1. Fm-3m vanadium dihydride (111)/Pnma Pd<sub>3</sub>B(001) junction: r2SCAN+rVV10 ideal work of separation 2.26 J/m2, shortest nearest-neighbour distance across the interface 1.49 angstrom, contact potential difference Φ(VH<sub>2</sub>) − Φ(Pd<sub>3</sub>B) -0.484 eV
2. rhombohedral ordered In<sub>0.6</sub>Ga<sub>0.4</sub>P<sub>0.8</sub>Sb<sub>0.2</sub> in R3m: GGA-PBEsol elastic tensor component C<sub>44</sub> 25.81 GPa, ν<sub>H</sub> 0.285, estimated Vickers hardness (empirical correlation) 4.813 GPa, aggregate compressional wave velocity V<sub>P</sub> 4.669 km/s, transverse acoustic velocity v<sub>T</sub> in polycrystalline form 2.558 km/s, θ<sub>D</sub> from elastic constants 290.9 K